| Crystal | Space group | Theory | Result |
|---|---|---|---|
| LaPt2AlSi | P4/nmm | r²SCAN | interband contribution to ε2 at 0.5 eV 83; interband contribution to ε2 at 0.75 eV 56; interband contribution to ε2 at 1 eV 25; interband contribution to ε2 at 1.25 eV 15; interband contribution to ε2 at 1.5 eV 14; interband contribution to ε2 at 2 eV 9.5 |
| BaMg2Pt3 | P6/mmm | r²SCAN | interband contribution to ε2 at 3 eV 8.6; interband contribution to ε2 at 5 eV 5.2 |